DFT results

MnFeGaO₄ (Imma, orthorhombic) was studied in r²SCAN+U, where its bulk modulus equals 179 GPa.